Formula, Space group, Theory, Volume of the unit cell (hexagonal axes) [Å³], Number of formula units Z
CuPtF₆, "R3̄, rhombohedral", r²SCAN+rVV10, 281.1, 3